DFT results

Task: estimate the r2SCAN meta-GGA result for CuZn$_{15}$ (space group P$\bar{6}$m2, hexagonal).
Answer: product of resistivity and electron mean free path along the least favourable axis 14.1 ×10⁻¹⁶ Ω m²

Q: What does r2SCAN meta-GGA give for Ba$_{2}$In$_{13}$Ir$_{4}$ (space group Cmc2$_{1}$, orthorhombic)?
A: The product of resistivity and electron mean free path along the least favourable axis is 101 ×10⁻¹⁶ Ω m².

Task: estimate the r2SCAN meta-GGA result for AlLaY (space group I4mm, tetragonal).
Answer: product of resistivity and electron mean free path along the least favourable axis 31.6 ×10⁻¹⁶ Ω m²

Q: What does r2SCAN meta-GGA give for CuInMg$_{2}$ (space group P6$_{3}$/mmc, hexagonal)?
A: The product of resistivity and electron mean free path along the least favourable axis is 20.2 ×10⁻¹⁶ Ω m².

Q: What does r2SCAN meta-GGA give for FeNiScSi$_{2}$ (space group I$\bar{4}$m2, tetragonal)?
A: The product of resistivity and electron mean free path along the least favourable axis is 16.4 ×10⁻¹⁶ Ω m².

Task: estimate the r2SCAN meta-GGA result for Pd$_{8}$SiV$_{2}$ (space group Immm, orthorhombic).
Answer: product of resistivity and electron mean free path along the least favourable axis 41.0 ×10⁻¹⁶ Ω m²

Task: estimate the r2SCAN meta-GGA result for Ni$_{4}$P$_{4}$Sc$_{3}$ (space group Immm, orthorhombic).
Answer: product of resistivity and electron mean free path along the least favourable axis 46.6 ×10⁻¹⁶ Ω m²

Q: What does r2SCAN meta-GGA give for CrRu3 (space group P63/mmc)?
A: The product of resistivity and electron mean free path along the least favourable axis is 11.4 ×10⁻¹⁶ Ω m² and the transport spin polarisation is 21 %.

Q: What does r2SCAN meta-GGA give for Ga$_{2}$Ru$_{3}$Sc (space group P$\bar{3}$m1, trigonal)?
A: The product of resistivity and electron mean free path along the least favourable axis is 18.4 ×10⁻¹⁶ Ω m².

Q: What does r2SCAN meta-GGA give for Mn$_{4}$ScSi$_{2}$ (space group Cmmm, orthorhombic)?
A: The product of resistivity and electron mean free path along the least favourable axis is 161 ×10⁻¹⁶ Ω m².

Q: What does r2SCAN meta-GGA give for CaCu$_{8}$Pd$_{3}$ (space group P3m1, trigonal)?
A: The product of resistivity and electron mean free path along the least favourable axis is 20.3 ×10⁻¹⁶ Ω m².

Q: What does r2SCAN meta-GGA give for Au$_{3}$La$_{2}$Sn (space group Pmm2, orthorhombic)?
A: The product of resistivity and electron mean free path along the least favourable axis is 36.3 ×10⁻¹⁶ Ω m².

Task: estimate the r2SCAN meta-GGA result for NbZn$_{5}$ (space group Cmmm, orthorhombic).
Answer: product of resistivity and electron mean free path along the least favourable axis 21.9 ×10⁻¹⁶ Ω m²

Q: What does r2SCAN meta-GGA give for IrPZr$_{2}$ (space group P2$_{1}$/m, monoclinic)?
A: The product of resistivity and electron mean free path along the least favourable axis is 24.1 ×10⁻¹⁶ Ω m².

Q: What does r2SCAN meta-GGA give for S$_{4}$SbSc$_{5}$ (space group Immm, orthorhombic)?
A: The product of resistivity and electron mean free path along the least favourable axis is 21.9 ×10⁻¹⁶ Ω m².

Task: estimate the r2SCAN meta-GGA result for Ir$_{3}$La$_{2}$PtSi$_{4}$ (space group P$\bar{4}$m2, tetragonal).
Answer: product of resistivity and electron mean free path along the least favourable axis 51.8 ×10⁻¹⁶ Ω m²

Task: estimate the r2SCAN meta-GGA result for Au4In3Si (space group Pmm2).
Answer: product of resistivity and electron mean free path along the least favourable axis 19.2 ×10⁻¹⁶ Ω m²

Task: estimate the r2SCAN meta-GGA result for Hf$_{2}$MgZr (space group P4mm, tetragonal).
Answer: product of resistivity and electron mean free path along the least favourable axis 19.2 ×10⁻¹⁶ Ω m²

Task: estimate the r2SCAN meta-GGA result for GeSc$_{2}$ (space group Pnma, orthorhombic).
Answer: product of resistivity and electron mean free path along the least favourable axis 84.3 ×10⁻¹⁶ Ω m²

Task: estimate the r2SCAN meta-GGA result for ordered Hf$_{0.5}$Zr$_{2.5}$Ru$_{2}$ (space group P4/mmm, tetragonal).
Answer: product of resistivity and electron mean free path along the least favourable axis 30.5 ×10⁻¹⁶ Ω m²

Task: estimate the r2SCAN meta-GGA result for CoHf$_{3}$Ru$_{2}$ (space group P4/mmm, tetragonal).
Answer: product of resistivity and electron mean free path along the least favourable axis 17.8 ×10⁻¹⁶ Ω m² and transport spin polarisation 20 %

Task: estimate the r2SCAN meta-GGA result for GaS$_{8}$Ti$_{5}$ (space group Cm, monoclinic).
Answer: product of resistivity and electron mean free path along the least favourable axis 134 ×10⁻¹⁶ Ω m²

Q: What does r2SCAN meta-GGA give for NbP$_{2}$Rh (space group Pnma, orthorhombic)?
A: The product of resistivity and electron mean free path along the least favourable axis is 28.7 ×10⁻¹⁶ Ω m².

Task: estimate the r2SCAN+rVV10 result for GeTe$_{3}$Y$_{4}$ (space group Cmmm, orthorhombic).
Answer: product of resistivity and electron mean free path along the least favourable axis 25.5 ×10⁻¹⁶ Ω m²

Q: What does r2SCAN meta-GGA give for Au$_{2}$ZnZr$_{3}$ (space group P4/mmm, tetragonal)?
A: The product of resistivity and electron mean free path along the least favourable axis is 83.3 ×10⁻¹⁶ Ω m².

Q: What does r2SCAN+rVV10 give for Au$_{2}$Bi$_{3}$ (space group C2/c, monoclinic)?
A: The product of resistivity and electron mean free path along the least favourable axis is 20.2 ×10⁻¹⁶ Ω m².

Task: estimate the r2SCAN meta-GGA result for CoCuNi (space group P3m1, trigonal).
Answer: product of resistivity and electron mean free path along the least favourable axis 30.3 ×10⁻¹⁶ Ω m²

Task: estimate the r2SCAN meta-GGA result for CoPt$_{3}$ (space group R$\bar{3}$m, rhombohedral).
Answer: product of resistivity and electron mean free path along the least favourable axis 15.9 ×10⁻¹⁶ Ω m² and transport spin polarisation 5 %

Q: What does r2SCAN meta-GGA give for GaGe$_{5}$Y$_{8}$ (space group I$\bar{4}$, tetragonal)?
A: The product of resistivity and electron mean free path along the least favourable axis is 50.2 ×10⁻¹⁶ Ω m².

Task: estimate the r2SCAN meta-GGA result for PPdRh (space group Pnma, orthorhombic).
Answer: product of resistivity and electron mean free path along the least favourable axis 42.7 ×10⁻¹⁶ Ω m²

Q: What does r2SCAN meta-GGA give for B$_{2}$BaC$_{2}$ (space group P4/mbm, tetragonal)?
A: The product of resistivity and electron mean free path along the least favourable axis is 369 ×10⁻¹⁶ Ω m².

Q: What does r2SCAN meta-GGA give for Pr$_{3}$Sn$_{5}$ (space group Cmcm, orthorhombic)?
A: The product of resistivity and electron mean free path along the least favourable axis is 31.1 ×10⁻¹⁶ Ω m².